Calculated properties

HSE06 + SOC gives tetragonal Ag3PO4 (#121) a undoped conductivity over relaxation time (a, 900 K) of 0.00041 ×10¹⁸ per Ω m s and a undoped conductivity over relaxation time (c, 900 K) of 0.00032 ×10¹⁸ per Ω m s.
r2SCAN + SOC gives CuGaS2 (Pmn21) (remark: The undoped crystal's own electrons and holes change the coefficient by 10 μV/K or more up to 10¹⁹ per cm³ at 300 K, up to 10²⁰ at 600 K and up to 10²⁰ at 900 K, and the second set's often at heavier doping and lower temperature too. Those values, of which some even have their sign reversed, hang on the gap, and on giving electrons and holes the same relaxation time. r2SCAN can close a real gap. HSE06 gives these bands a gap of 0.73 eV) a undoped conductivity over relaxation time (c, 300 K) of 0.64 ×10¹⁸ per Ω m s, a undoped conductivity over relaxation time (c, 600 K) of 1.9 ×10¹⁸ per Ω m s and a undoped conductivity over relaxation time (c, 900 K) of 3.3 ×10¹⁸ per Ω m s.
r2SCAN + SOC predicts that rhombohedral CdSe (#160) (remark: The undoped crystal's own electrons and holes change the coefficient by 10 μV/K or more up to 10¹⁸ per cm³ at 900 K, and the second set's often at heavier doping and lower temperature too. Those values hang on the gap, and on giving electrons and holes the same relaxation time. r2SCAN usually makes a gap too narrow. HSE06 gives these bands a gap of 1.44 eV) has a undoped conductivity over relaxation time (600 K) of 0.00024 ×10¹⁸ per Ω m s and a undoped conductivity over relaxation time (900 K) of 0.011 ×10¹⁸ per Ω m s.
r2SCAN + SOC predicts that tetragonal GaInCu2S4 (#121) (remark: The undoped crystal's own electrons and holes change the coefficient by 10 μV/K or more up to 10¹⁸ per cm³ at 600 K and up to 10¹⁹ at 900 K, and the second set's often at heavier doping and lower temperature too. Those values, of which some even have their sign reversed, hang on the gap, and on giving electrons and holes the same relaxation time. r2SCAN usually makes a gap too narrow. HSE06 gives these bands a gap of 1.42 eV) has a undoped conductivity over relaxation time (a, 300 K) of 2.4e-05 ×10¹⁸ per Ω m s, a undoped conductivity over relaxation time (a, 600 K) of 0.020 ×10¹⁸ per Ω m s, a undoped conductivity over relaxation time (a, 900 K) of 0.24 ×10¹⁸ per Ω m s, a undoped conductivity over relaxation time (c, 300 K) of 2.2e-05 ×10¹⁸ per Ω m s, a undoped conductivity over relaxation time (c, 600 K) of 0.018 ×10¹⁸ per Ω m s and a undoped conductivity over relaxation time (c, 900 K) of 0.22 ×10¹⁸ per Ω m s.
r2SCAN + SOC predicts that SrV2O6 (P-31m) has a undoped conductivity over relaxation time (a, 900 K) of 0.00017 ×10¹⁸ per Ω m s and a undoped conductivity over relaxation time (c, 900 K) of 6.3e-05 ×10¹⁸ per Ω m s.
r2SCAN + SOC predicts that orthorhombic PtLi2H2 (#71) (remark: The undoped crystal's own electrons and holes change the coefficient by 10 μV/K or more up to 10²¹ per cm³ at 300 K, up to 10²¹ at 600 K and up to 10²¹ at 900 K, and the second set's often at heavier doping and lower temperature too. Those values hang on the overlap, and on giving electrons and holes the same relaxation time. r2SCAN can close a real gap. HSE06 gives these bands no gap) has a undoped conductivity over relaxation time (c, 300 K) of 21 ×10¹⁸ per Ω m s, a undoped conductivity over relaxation time (c, 600 K) of 20 ×10¹⁸ per Ω m s and a undoped conductivity over relaxation time (c, 900 K) of 20 ×10¹⁸ per Ω m s.
r2SCAN + SOC gives monoclinic ZnSiP (#12) (remark: The undoped crystal's own electrons and holes change the coefficient by 10 μV/K or more up to 10¹⁹ per cm³ at 300 K, up to 10²⁰ at 600 K and up to 10²⁰ at 900 K, and the second set's often at heavier doping and lower temperature too. Those values, of which some even have their sign reversed, hang on the overlap, and on giving electrons and holes the same relaxation time. r2SCAN can close a real gap. HSE06 gives these bands a gap of 0.37 eV) a undoped conductivity over relaxation time (third, 300 K) of 0.25 ×10¹⁸ per Ω m s, a undoped conductivity over relaxation time (third, 600 K) of 0.75 ×10¹⁸ per Ω m s and a undoped conductivity over relaxation time (third, 900 K) of 2.0 ×10¹⁸ per Ω m s.
r2SCAN + SOC gives orthorhombic CuCsS4 (#19) (remark: The holes are so heavy that they may hop rather than move in bands, which the calculation assumes) a undoped conductivity over relaxation time (900 K) of 9.5e-05 ×10¹⁸ per Ω m s.
HSE06 + SOC gives orthorhombic Pd2Y3Si3 (#63) a undoped conductivity over relaxation time (300 K) of 150 ×10¹⁸ per Ω m s, a undoped conductivity over relaxation time (600 K) of 150 ×10¹⁸ per Ω m s and a undoped conductivity over relaxation time (900 K) of 150 ×10¹⁸ per Ω m s.
r2SCAN + SOC gives tetragonal CdCu2GeSe4 (remark: The undoped crystal's own electrons and holes change the coefficient by 10 μV/K or more up to 10¹⁹ per cm³ at 300 K, up to 10¹⁹ at 600 K and up to 10²⁰ at 900 K, and the second set's often at heavier doping and lower temperature too. Those values, of which some even have their sign reversed, hang on the gap, and on giving electrons and holes the same relaxation time. r2SCAN usually makes a gap too narrow. HSE06 gives these bands a gap of 0.82 eV) a undoped conductivity over relaxation time (300 K) of 0.13 ×10¹⁸ per Ω m s, a undoped conductivity over relaxation time (600 K) of 0.82 ×10¹⁸ per Ω m s and a undoped conductivity over relaxation time (900 K) of 2.0 ×10¹⁸ per Ω m s.
HSE06 + SOC predicts that orthorhombic InBiSe3 (#36) has a undoped conductivity over relaxation time (a, 600 K) of 8.2e-05 ×10¹⁸ per Ω m s, a undoped conductivity over relaxation time (a, 900 K) of 0.0078 ×10¹⁸ per Ω m s, a undoped conductivity over relaxation time (b, 600 K) of 3.9e-05 ×10¹⁸ per Ω m s, a undoped conductivity over relaxation time (b, 900 K) of 0.0029 ×10¹⁸ per Ω m s, a undoped conductivity over relaxation time (c, 600 K) of 4.2e-05 ×10¹⁸ per Ω m s and a undoped conductivity over relaxation time (c, 900 K) of 0.0037 ×10¹⁸ per Ω m s.
r2SCAN + SOC gives monoclinic AsSe2 (#12) (remark: The undoped crystal's own electrons and holes change the coefficient by 10 μV/K or more up to 10¹⁹ per cm³ at 900 K, and the second set's often at heavier doping and lower temperature too. Those values hang on the gap, and on giving electrons and holes the same relaxation time. r2SCAN usually makes a gap too narrow. HSE06 gives these bands a gap of 1.08 eV) a undoped conductivity over relaxation time (600 K) of 0.0083 ×10¹⁸ per Ω m s and a undoped conductivity over relaxation time (900 K) of 0.16 ×10¹⁸ per Ω m s.
HSE06 + SOC predicts that tetragonal SnZrTe (#129) has a undoped conductivity over relaxation time (300 K) of 76 ×10¹⁸ per Ω m s, a undoped conductivity over relaxation time (600 K) of 110 ×10¹⁸ per Ω m s and a undoped conductivity over relaxation time (900 K) of 140 ×10¹⁸ per Ω m s.
r2SCAN + SOC predicts that hexagonal SnAgEr (#186) (remark: The undoped crystal's own electrons and holes change the coefficient by 10 μV/K or more up to 10²⁰ per cm³ at 300 K, up to 10²⁰ at 600 K and up to 10²¹ at 900 K, and the second set's often at heavier doping and lower temperature too. Those values, of which some even have their sign reversed, hang on the overlap, and on giving electrons and holes the same relaxation time. r2SCAN can close a real gap. In the DFT code and without spin-orbit coupling, HSE06 gives these bands no gap) has a undoped conductivity over relaxation time (300 K) of 81 ×10¹⁸ per Ω m s, a undoped conductivity over relaxation time (600 K) of 81 ×10¹⁸ per Ω m s and a undoped conductivity over relaxation time (900 K) of 82 ×10¹⁸ per Ω m s.
r2SCAN + SOC gives cubic NiMgYbH4 (#198) (remark: The undoped crystal's own electrons and holes change the coefficient by 10 μV/K or more up to 10²⁰ per cm³ at 300 K, up to 10²¹ at 600 K and up to 10²¹ at 900 K, and the second set's often at heavier doping and lower temperature too. Those values, of which some even have their sign reversed, hang on the gap, and on giving electrons and holes the same relaxation time. r2SCAN usually makes a gap too narrow. HSE06 gives these bands a gap of 1.86 eV; The holes are so heavy that they may hop rather than move in bands, which the calculation assumes) a undoped conductivity over relaxation time (300 K) of 0.026 ×10¹⁸ per Ω m s, a undoped conductivity over relaxation time (600 K) of 2.1 ×10¹⁸ per Ω m s and a undoped conductivity over relaxation time (900 K) of 8.4 ×10¹⁸ per Ω m s.
r2SCAN + SOC gives trigonal InAgP2Se6 (#163) (remark: The undoped crystal's own electrons and holes change the coefficient by 10 μV/K or more up to 10¹⁹ per cm³ at 900 K, and the second set's often at heavier doping and lower temperature too. Those values hang on the gap, and on giving electrons and holes the same relaxation time. r2SCAN usually makes a gap too narrow. HSE06 gives these bands a gap of 1.42 eV) a undoped conductivity over relaxation time (600 K) of 0.0011 ×10¹⁸ per Ω m s and a undoped conductivity over relaxation time (900 K) of 0.038 ×10¹⁸ per Ω m s.
r2SCAN + SOC predicts that Sc2Te3 (P21/m) (remark: The undoped crystal's own electrons and holes change the coefficient by 10 μV/K or more up to 10¹⁸ per cm³ at 300 K, up to 10¹⁹ at 600 K and up to 10²⁰ at 900 K, and the second set's often at heavier doping and lower temperature too. Those values hang on the gap, and on giving electrons and holes the same relaxation time. r2SCAN usually makes a gap too narrow. HSE06 gives these bands a gap of 0.56 eV) has a undoped conductivity over relaxation time (300 K) of 0.032 ×10¹⁸ per Ω m s, a undoped conductivity over relaxation time (600 K) of 0.78 ×10¹⁸ per Ω m s and a undoped conductivity over relaxation time (900 K) of 2.9 ×10¹⁸ per Ω m s.
r2SCAN + SOC predicts that Li2BaMg2Si2 (R-3m) (remark: The undoped crystal's own electrons and holes change the coefficient by 10 μV/K or more up to 10²⁰ per cm³ at 300 K, up to 10²⁰ at 600 K and up to 10²⁰ at 900 K, and the second set's often at heavier doping and lower temperature too. Those values, of which some even have their sign reversed, hang on the overlap, and on giving electrons and holes the same relaxation time. r2SCAN can close a real gap. HSE06 gives these bands no gap) has a undoped conductivity over relaxation time (300 K) of 9.7 ×10¹⁸ per Ω m s, a undoped conductivity over relaxation time (600 K) of 14 ×10¹⁸ per Ω m s and a undoped conductivity over relaxation time (900 K) of 20 ×10¹⁸ per Ω m s.
r2SCAN + SOC predicts that orthorhombic InLaTe2 (#38) (remark: The undoped crystal's own electrons and holes change the coefficient by 10 μV/K or more up to 10¹⁹ per cm³ at 600 K and up to 10²⁰ at 900 K, and the second set's often at heavier doping and lower temperature too. Those values, of which some even have their sign reversed, hang on the gap, and on giving electrons and holes the same relaxation time. r2SCAN usually makes a gap too narrow. HSE06 gives these bands a gap of 0.41 eV) has a undoped conductivity over relaxation time (c, 300 K) of 0.0012 ×10¹⁸ per Ω m s, a undoped conductivity over relaxation time (c, 600 K) of 0.047 ×10¹⁸ per Ω m s and a undoped conductivity over relaxation time (c, 900 K) of 0.23 ×10¹⁸ per Ω m s.
r2SCAN + SOC gives cubic Ca6Ge2O (#225) (remark: The undoped crystal's own electrons and holes change the coefficient by 10 μV/K or more up to 10¹⁹ per cm³ at 600 K and up to 10²⁰ at 900 K, and the second set's often at heavier doping and lower temperature too. Those values, of which some even have their sign reversed, hang on the gap, and on giving electrons and holes the same relaxation time. r2SCAN usually makes a gap too narrow. HSE06 gives these bands a gap of 0.79 eV) a undoped conductivity over relaxation time (300 K) of 0.00022 ×10¹⁸ per Ω m s, a undoped conductivity over relaxation time (600 K) of 0.11 ×10¹⁸ per Ω m s and a undoped conductivity over relaxation time (900 K) of 0.93 ×10¹⁸ per Ω m s.
r2SCAN + SOC gives orthorhombic BiAg5Se4 (#71) (remark: The undoped crystal's own electrons and holes change the coefficient by 10 μV/K or more up to 10¹⁹ per cm³ at 300 K, up to 10²⁰ at 600 K and up to 10²⁰ at 900 K, and the second set's often at heavier doping and lower temperature too. Those values, of which some even have their sign reversed, hang on the gap, and on giving electrons and holes the same relaxation time. r2SCAN usually makes a gap too narrow. HSE06 gives these bands a gap of 0.43 eV) a undoped conductivity over relaxation time (300 K) of 0.95 ×10¹⁸ per Ω m s, a undoped conductivity over relaxation time (600 K) of 4.9 ×10¹⁸ per Ω m s and a undoped conductivity over relaxation time (900 K) of 11 ×10¹⁸ per Ω m s.
HSE06 + SOC predicts that monoclinic TiHf2S6 (#12) has a undoped conductivity over relaxation time (600 K) of 6.2e-05 ×10¹⁸ per Ω m s and a undoped conductivity over relaxation time (900 K) of 0.0072 ×10¹⁸ per Ω m s.
r2SCAN + SOC gives trigonal HoH3 (remark: The undoped crystal's own electrons and holes change the coefficient by 10 μV/K or more up to 10¹⁹ per cm³ at 300 K, up to 10¹⁹ at 600 K and up to 10²⁰ at 900 K, and the second set's often at heavier doping and lower temperature too. Those values hang on the gap, and on giving electrons and holes the same relaxation time. r2SCAN usually makes a gap too narrow. In the DFT code and without spin-orbit coupling, HSE06 gives these bands a gap of 0.18 eV) a undoped conductivity over relaxation time (300 K) of 1.6 ×10¹⁸ per Ω m s, a undoped conductivity over relaxation time (600 K) of 3.3 ×10¹⁸ per Ω m s and a undoped conductivity over relaxation time (900 K) of 5.2 ×10¹⁸ per Ω m s.
HSE06 + SOC gives W3MoSe8 (P-6m2) a undoped conductivity over relaxation time (600 K) of 2.4e-05 ×10¹⁸ per Ω m s and a undoped conductivity over relaxation time (900 K) of 0.0032 ×10¹⁸ per Ω m s.
r2SCAN + SOC gives SbAsTeSe2 (R3m) (remark: The undoped crystal's own electrons and holes change the coefficient by 10 μV/K or more up to 10¹⁹ per cm³ at 600 K and up to 10²⁰ at 900 K, and the second set's often at heavier doping and lower temperature too. Those values hang on the gap, and on giving electrons and holes the same relaxation time. r2SCAN usually makes a gap too narrow. HSE06 gives these bands a gap of 0.32 eV) a undoped conductivity over relaxation time (300 K) of 0.024 ×10¹⁸ per Ω m s, a undoped conductivity over relaxation time (600 K) of 0.43 ×10¹⁸ per Ω m s and a undoped conductivity over relaxation time (900 K) of 1.8 ×10¹⁸ per Ω m s.
r2SCAN + SOC predicts that orthorhombic HgCu2SiS4 (#31) (remark: The undoped crystal's own electrons and holes change the coefficient by 10 μV/K or more up to 10¹⁸ per cm³ at 600 K and up to 10¹⁹ at 900 K, and the second set's often at heavier doping and lower temperature too. Those values, of which some even have their sign reversed, hang on the gap, and on giving electrons and holes the same relaxation time. r2SCAN usually makes a gap too narrow. HSE06 gives these bands a gap of 1.64 eV) has a undoped conductivity over relaxation time (600 K) of 0.0043 ×10¹⁸ per Ω m s and a undoped conductivity over relaxation time (900 K) of 0.087 ×10¹⁸ per Ω m s.
r2SCAN + SOC gives trigonal Bi2Sr5Te2S6 (#164) (remark: The undoped crystal's own electrons and holes change the coefficient by 10 μV/K or more up to 10¹⁸ per cm³ at 600 K and up to 10¹⁹ at 900 K, and the second set's often at heavier doping and lower temperature too. Those values, of which some even have their sign reversed, hang on the gap, and on giving electrons and holes the same relaxation time. r2SCAN usually makes a gap too narrow. HSE06 gives these bands a gap of 0.61 eV) a undoped conductivity over relaxation time (300 K) of 0.00014 ×10¹⁸ per Ω m s, a undoped conductivity over relaxation time (600 K) of 0.028 ×10¹⁸ per Ω m s and a undoped conductivity over relaxation time (900 K) of 0.18 ×10¹⁸ per Ω m s.
DFT-HSE06 gives ErAgPb (P-62m) a undoped conductivity over relaxation time (a, 300 K) of 31 ×10¹⁸ per Ω m s, a undoped conductivity over relaxation time (a, 600 K) of 31 ×10¹⁸ per Ω m s, a undoped conductivity over relaxation time (a, 900 K) of 32 ×10¹⁸ per Ω m s, a undoped conductivity over relaxation time (c, 300 K) of 78 ×10¹⁸ per Ω m s, a undoped conductivity over relaxation time (c, 600 K) of 83 ×10¹⁸ per Ω m s and a undoped conductivity over relaxation time (c, 900 K) of 90 ×10¹⁸ per Ω m s.
r2SCAN + SOC gives monoclinic HgCu2GeTeS3 (#8) (remark: The undoped crystal's own electrons and holes change the coefficient by 10 μV/K or more up to 10¹⁸ per cm³ at 300 K, up to 10¹⁹ at 600 K and up to 10²⁰ at 900 K, and the second set's often at heavier doping and lower temperature too. Those values, of which some even have their sign reversed, hang on the gap, and on giving electrons and holes the same relaxation time. r2SCAN usually makes a gap too narrow. HSE06 gives these bands a gap of 0.80 eV) a undoped conductivity over relaxation time (third, 300 K) of 0.031 ×10¹⁸ per Ω m s, a undoped conductivity over relaxation time (third, 600 K) of 0.55 ×10¹⁸ per Ω m s and a undoped conductivity over relaxation time (third, 900 K) of 1.9 ×10¹⁸ per Ω m s.
HSE06 + SOC gives monoclinic Nb3CuO8 (#14) a undoped conductivity over relaxation time (900 K) of 0.00012 ×10¹⁸ per Ω m s.
r2SCAN + SOC gives Ca2MgBiSb (Cmc21) (remark: The undoped crystal's own electrons and holes change the coefficient by 10 μV/K or more up to 10¹⁹ per cm³ at 600 K and up to 10¹⁹ at 900 K, and the second set's often at heavier doping and lower temperature too. Those values hang on the gap, and on giving electrons and holes the same relaxation time. r2SCAN usually makes a gap too narrow. HSE06 gives these bands a gap of 0.35 eV) a undoped conductivity over relaxation time (300 K) of 0.0085 ×10¹⁸ per Ω m s, a undoped conductivity over relaxation time (600 K) of 0.24 ×10¹⁸ per Ω m s and a undoped conductivity over relaxation time (900 K) of 0.95 ×10¹⁸ per Ω m s.
r2SCAN + SOC gives InSbS (C2/m) (remark: The undoped crystal's own electrons and holes change the coefficient by 10 μV/K or more up to 10¹⁸ per cm³ at 900 K, and the second set's often at heavier doping and lower temperature too. Those values hang on the gap, and on giving electrons and holes the same relaxation time. r2SCAN usually makes a gap too narrow. HSE06 gives these bands a gap of 1.34 eV) a undoped conductivity over relaxation time (best conducting, 600 K) of 0.00013 ×10¹⁸ per Ω m s, a undoped conductivity over relaxation time (best conducting, 900 K) of 0.0081 ×10¹⁸ per Ω m s, a undoped conductivity over relaxation time (second, 600 K) of 0.00010 ×10¹⁸ per Ω m s, a undoped conductivity over relaxation time (second, 900 K) of 0.0069 ×10¹⁸ per Ω m s, a undoped conductivity over relaxation time (third, 600 K) of 0.00010 ×10¹⁸ per Ω m s and a undoped conductivity over relaxation time (third, 900 K) of 0.0068 ×10¹⁸ per Ω m s.